Calculated properties

Compound; Symmetry; Method; Result
orthorhombic Gd7LuO12; I2_12_12_1, #24; r2SCAN meta-GGA; "max. phonon frequency 589 cm⁻¹; maximum ω_LO(Γ) 580 cm⁻¹; average phonon frequency 290 cm⁻¹; T_D derived from the average phonon frequency 556 K; maximum phonon gap width Δω_max 29 cm⁻¹; E_ZPE 53.9 meV per atom"
CaAl2Se4; Cccm; r²SCAN+rVV10; "max. phonon frequency 452 cm⁻¹; average phonon frequency 190 cm⁻¹; T_D derived from the average phonon frequency 365 K; maximum phonon gap width Δω_max 76 cm⁻¹; E_ZPE 35.4 meV per atom; heat capacity per unit mass at constant volume and 298 K 0.389 J g⁻¹ K⁻¹"